We ran r2SCAN on La2OSe2 (P21/c, No. 14) and found that its mean Bader effective charge QB of La is 1.95 e, its mean Bader effective charge QB of O is -1.37 e and its mean Bader effective charge QB of Se is -1.27 e.

We ran r²SCAN+U on Cs2SrPu2O7 (Aem2, No. 39) and found that its mean Bader effective charge QB of Cs is 0.84 e, its mean Bader effective charge QB of Sr is 1.64 e, its mean Bader effective charge QB of Pu is 2.58 e and its mean Bader effective charge QB of O is -1.21 e.

We ran r²SCAN+U on NaNiAsO4 (R-3, No. 148) and found that its mean Bader effective charge QB of Na is 0.91 e, its mean Bader effective charge QB of Ni is 1.38 e, its mean Bader effective charge QB of As is 2.79 e and its mean Bader effective charge QB of O is -1.27 e.

We ran r2SCAN on RbInH2 (Cmcm, No. 63) and found that its mean Bader effective charge QB of Rb is 0.81 e, its mean Bader effective charge QB of In is 0.23 e and its mean Bader effective charge QB of H is -0.52 e.

We ran r²SCAN+U+rVV10 on CsV(C2O4)2·6H2O (C2/m, No. 12) and found that its mean Bader effective charge QB of Cs is 0.92 e, its mean Bader effective charge QB of V is 2.03 e, its mean Bader effective charge QB of H is 0.64 e, its mean Bader effective charge QB of C is 1.75 e and its mean Bader effective charge QB of O is -1.26 e.

When yttrium sulfide (Y2S3) (P21/m, No. 11) is calculated with r2SCAN, the mean Bader effective charge QB of Y is 2.04 e and the mean Bader effective charge QB of S is -1.36 e.

When ScTiC2 (P63/mmc) is calculated with r2SCAN, the mean Bader effective charge QB of Sc is 1.68 e, the mean Bader effective charge QB of Ti is 1.59 e and the mean Bader effective charge QB of C is -1.64 e.

When SrSn2O3 (Pcca) is calculated with r²SCAN+rVV10, the mean Bader effective charge QB of Sr is 1.61 e, the mean Bader effective charge QB of Sn is 1.27 e and the mean Bader effective charge QB of O is -1.39 e.

When SrCuN (C2/c, No. 15) is calculated with r2SCAN, the mean Bader effective charge QB of Sr is 1.44 e, the mean Bader effective charge QB of Cu is 0.17 e and the mean Bader effective charge QB of N is -1.61 e.

When Ni2ZnAs (P21/c, No. 14) is calculated with r2SCAN, the mean Bader effective charge QB of Ni is -0.06 e, the mean Bader effective charge QB of Zn is 0.33 e and the mean Bader effective charge QB of As is -0.21 e.

We ran r2SCAN on Ba4In2Am2O11 (Amm2, No. 38) and found that its mean Bader effective charge QB of Ba is 1.57 e, its mean Bader effective charge QB of In is 1.83 e, its mean Bader effective charge QB of Am is 2.28 e and its mean Bader effective charge QB of O is -1.32 e.

When CsMnTiBr6 (C2, No. 5) is calculated with r²SCAN+U+rVV10, the mean Bader effective charge QB of Cs is 0.88 e, the mean Bader effective charge QB of Mn is 1.36 e, the mean Bader effective charge QB of Ti is 1.82 e and the mean Bader effective charge QB of Br is -0.68 e.

When Ti4SiPN2 (P-6m2, No. 187) is calculated with r2SCAN, the mean Bader effective charge QB of Ti is 1.56 e, the mean Bader effective charge QB of Si is -1.15 e, the mean Bader effective charge QB of P is -1.35 e and the mean Bader effective charge QB of N is -1.87 e.

We ran r²SCAN+rVV10 on Rb5NaAs2 (P63/mmc, No. 194) and found that its mean Bader effective charge QB of Rb is 0.67 e, its mean Bader effective charge QB of Na is 0.70 e and its mean Bader effective charge QB of As is -2.03 e.

When Nb3NiAl3Ge2 (P-62m, No. 189) is calculated with r2SCAN, the mean Bader effective charge QB of Nb is 0.77 e, the mean Bader effective charge QB of Ni is -3.01 e, the mean Bader effective charge QB of Al is 1.59 e and the mean Bader effective charge QB of Ge is -2.03 e.

We ran r²SCAN+rVV10 on BaYAuSe3 (C2/m, No. 12) and found that its mean Bader effective charge QB of Ba is 1.43 e, its mean Bader effective charge QB of Y is 1.96 e, its mean Bader effective charge QB of Au is -0.10 e and its mean Bader effective charge QB of Se is -1.10 e.

We ran r2SCAN on CrMnIrGe (F-43m) and found that its mean Bader effective charge QB of Cr is 0.67 e, its mean Bader effective charge QB of Mn is 0.67 e, its mean Bader effective charge QB of Ir is -1.36 e and its mean Bader effective charge QB of Ge is 0.02 e.

We ran r²SCAN+U on Co3Sb(PO4)4 (Pm, No. 6) and found that its mean Bader effective charge QB of Co is 1.62 e, its mean Bader effective charge QB of Sb is 3.14 e, its mean Bader effective charge QB of P is 3.86 e and its mean Bader effective charge QB of O is -1.46 e.

We ran r²SCAN+U on Sr2YMoO6 (P21/c, No. 14) and found that its mean Bader effective charge QB of Sr is 1.62 e, its mean Bader effective charge QB of Y is 2.19 e, its mean Bader effective charge QB of Mo is 2.67 e and its mean Bader effective charge QB of O is -1.35 e.

When ScZrFe2 (Fm-3m) is calculated with r2SCAN, the mean Bader effective charge QB of Sc is 1.40 e, the mean Bader effective charge QB of Zr is 1.07 e and the mean Bader effective charge QB of Fe is -1.24 e.

When ScNbRu2 (Fm-3m, No. 225) is calculated with r2SCAN, the mean Bader effective charge QB of Sc is 1.54 e, the mean Bader effective charge QB of Nb is 1.12 e and the mean Bader effective charge QB of Ru is -1.33 e.

We ran r2SCAN on Pd4CuGaAs (P4/mmm) and found that its mean Bader effective charge QB of Pd is -0.23 e, its mean Bader effective charge QB of Cu is 0.19 e, its mean Bader effective charge QB of Ga is 0.64 e and its mean Bader effective charge QB of As is 0.09 e.

We ran r2SCAN on HoMnGe (Pnma, No. 62) and found that its mean Bader effective charge QB of Ho is 1.46 e, its mean Bader effective charge QB of Mn is 0.20 e and its mean Bader effective charge QB of Ge is -1.66 e.

When Ba2Pt4CuSb3 (P-4m2, No. 115) is calculated with r2SCAN, the mean Bader effective charge QB of Ba is 1.31 e, the mean Bader effective charge QB of Pt is -0.96 e, the mean Bader effective charge QB of Cu is 0.17 e and the mean Bader effective charge QB of Sb is 0.34 e.